## gudmundite (FeSbS)
rev-vdW-DF2 results
total magnetic moment: 0.00 μB per formula unit

## calcium carbonate [#198]
r2SCAN meta-GGA results
total magnetic moment: 0.00 μB per formula unit